DFT results

| Formula | Space group | Functional | Remark | Result |
|---|---|---|---|---|
| InGaAsSb | Pmm2 | PET-MAD-S 1.6 (machine-learned potential) | - | unit cell volume 114.5 Å³; number of formula units Z 1 |
| PbCd₅S₆ | #156 | PBEsol | - | cell volume 314.8 Å³; number of formula units Z 1; volume per atom 26.23 Å³ |
| YPd₃Cu₂ | #191 | r2SCAN | - | conventional cell volume (6 atoms) 99.24 Å³; volume per atom 16.54 Å³ |
| Rb2PdO2 | Cmc21 | PBEsol | - | unit-cell volume 359.0 Å³; number of atoms in the cell 20 |
| Ti₆PtTe₂ | #189 | PET-MAD-S 1.6 (machine-learned potential) | - | cell volume V (Z = 1) 163.2 Å³ |
| CuAgC₆I₂ | #160 | r2SCAN+rVV10 | - | conventional cell volume (hexagonal axes, 30 atoms) 523.8 Å³ |
| NbW₂AgAl₅ | #5 | r2SCAN | - | unit cell volume (18 atoms) 286.8 Å³ |
| CsHgUBr6 | P-31c | r2SCAN+U | - | cell volume 789.7 Å³; number of formula units Z 2 |
| Ti₂Si₃C₅ | #156 | PBEsol | - | volume of the unit cell (Z = 1) 113.1 Å³ |
| HfWGe₂Si₂ | #99 | r2SCAN | - | cell volume V (6 atoms) 92.67 Å³; volume per atom 15.45 Å³ |
| Cr₃Ga | #223 | PBEsol | - | volume of the unit cell 94.00 Å³; number of atoms in the cell 8 |
| VMoCr2C2 | Pm | r2SCAN | - | cell volume V (6 atoms) 63.76 Å³; volume per atom 10.63 Å³ |
| HfZrZn₂Cu₂Al₂ | #115 | r2SCAN | - | cell volume V 123.4 Å³; number of formula units Z 1 |
| Ga₂O₃ | #160 | PBEsol | - | unit-cell volume (hexagonal axes) 154.2 Å³; number of atoms in the cell 15 |
| CuW₃Mo₃O₁₈ | #143 | r2SCAN | - | volume of the conventional unit cell (25 atoms) 365.0 Å³ |
| MnOs₆Ga₆ | #71 | PET-OMat-S (machine-learned potential) | doubtful: it relaxed to a cell whose proportions differ from the given one's by over 8% | unit cell volume 417.5 Å³; number of atoms in the cell 26 |
| PtAl | #10 | r2SCAN | - | conventional cell volume 28.84 Å³; number of atoms in the cell 2 |
| Cu₃OF₅ | #2 | r2SCAN | - | unit cell volume (18 atoms) 197.3 Å³ |
| NaAg4F5 | I4/m | r2SCAN | - | unit cell volume (20 atoms) 274.2 Å³ |
| BaAcAgO₃ | #160 | r2SCAN | - | volume of the conventional unit cell (hexagonal axes, 36 atoms) 774.4 Å³; volume per atom 21.51 Å³ |
| Ta₃Ni₄ | #139 | r2SCAN | - | volume of the conventional unit cell 191.5 Å³; number of formula units Z 2; volume per atom 13.68 Å³ |
| WC-type ZrTe | - | r2SCAN+SOC | - | unit cell volume (2 atoms) 48.52 Å³; volume per atom 24.26 Å³ |
| AuAl | #221 | PBEsol | - | unit cell volume 31.97 Å³; number of atoms in the cell 2 |
| Na₂Ba₄Ca₃MgB₆N₁₂ | #12 | r2SCAN | - | unit-cell volume 839.4 Å³; number of atoms in the cell 56 |